{"formula": "AgZn2InS4", "sg": "I-42m", "case": "In vacancy", "xc": "hybrid DFT (HSE06)", "remark": "further charges may be stable", "trap level Et − Ev (+/2+) [eV]": 0.35, "trap depth Ec − Et (+/2+) [eV]": 1.82}